Simulation summary

compound  space group  method  cell volume V [Å³]  number of formula units Z
NaAg₃Li₄S₄  P4̄3m  GGA-PBE  221.5  1